R-3 Ba2BiSbO6(01-12) on I-42d MgGeAs2(001); r2SCAN+rVV10; minimum distance across the interface d_min: 1.88 Å
amorphous In2O3–SiO2 (85.2 mol% In2O3, 14.8 mol% SiO2); r2SCAN+rVV10 (remark: a learned potential made the glass); minimum thermal conductivity at 300 K (Cahill-Pohl model): 0.89 W m-1 K-1; κ_min (Cahill-Pohl, high-T limit): 0.99 W m-1 K-1; longitudinal speed of sound: 4.97 km/s; transverse sound velocity v_t: 2.49 km/s
Cu3Se2O6F2 in C2/m; r2SCAN+U+rVV10; EFG tensor eigenvalue V_zz for Se: -34.6 ×10²¹ V/m²; asymmetry parameter of the electric field gradient at Se: 0.22; EFG tensor eigenvalue V_zz for F: 8.55 ×10²¹ V/m²; asymmetry parameter of the electric field gradient at F: 0.26
Pd3NiZr3As4 in Pm; r²SCAN; ρλ along the worst axis: 221 ×10⁻¹⁶ Ω m²
Sn2MgO3 in Pnma, (001) surface plane, O termination above Sn, from the bulk band edges; r²SCAN; valence band maximum below the vacuum level: 4.86 eV
NpPb2AgO8 in C2/m; HSE06; computed smallest direct gap: 1.08 eV
Zn8Pt6Mg in R-3; r²SCAN; ρλ along the worst axis: 12.9 ×10⁻¹⁶ Ω m²
C14H18MgO in C2/c; r2SCAN+rVV10; electron effective mass m_e* at 8° from the (001) normal: 1.3 mₑ; electron effective mass at 8° from the a axis: 2.7 mₑ; m_e* along b: 10 mₑ
NiBaGe in Pnma; r²SCAN; r2SCAN square-wire resistivity ρ (w = 8 nm, T = 300 K, any SOC correction included): 100.4 uOhm cm; Drude momentum relaxation time of electrons at 300 K in r2SCAN, with any spin-orbit coupling correction included: 11.1 fs; electrical resistivity due to phonon scattering at 77 K in the Ziman approximation, using r2SCAN with any correction for spin-orbit interaction: 24.96 uOhm cm; r²SCAN intraband plasma frequency with spin-orbit coupling correction, if any: 1.86 eV; (1/ρ)(dρ/dT) of the phonon-limited resistivity at 300 K in r2SCAN with any SOC correction: 0.350 % per K; r2SCAN electrical resistivity anisotropy ratio (max/min, including any SOC correction): 2.85
Ga7MgSr2 in P-4m2; r²SCAN; modulus of rigidity: 35.4 GPa; elastic modulus: 87.2 GPa; Poisson's ratio: 0.23; D_calc: 5.33 g/cm3; bulk modulus under hydrostatic loading: 54.2 GPa; A_U: 0.17
Tl2Cu3Se6O18 in P-1; r²SCAN; single-crystal elastic constant C11: 65.7 GPa; single-crystal elastic constant C12: 27.1 GPa; single-crystal elastic constant C13: 28.7 GPa; single-crystal elastic constant C22: 46.5 GPa; single-crystal elastic constant C23: 13.0 GPa; single-crystal elastic constant C33: 48.0 GPa
ReSr2LiN4 in P21/m; r²SCAN; specific isochoric heat capacity c_v at T = 298 K: 0.360 J g⁻¹ K⁻¹
Sm3Pd4As4 in Immm; r²SCAN (remark: 4f moments left out); magnetic moment: 0.00 Bohr magnetons per atom
In2PdLa in Cmcm; r²SCAN; ħω_max: 20 meV
CuRu in P4/mmm, on the lattice of RuIr; LDA (remark: doubtful); magnetic moment: 0.00 Bohr magnetons per atom
PdRuHf2Sb2 in I-42d, electrons as charge carriers; HSE06 + SOC; thermopower S with 1e+18 carriers/cm³ at 300 K: -504 μV K⁻¹; thermopower S with 1e+19 carriers/cm³ at 300 K: -308 μV K⁻¹; thermopower S with 1e+20 carriers/cm³ at 300 K: -133 μV K⁻¹; thermopower S with 1e+21 carriers/cm³ at 300 K: -38 μV K⁻¹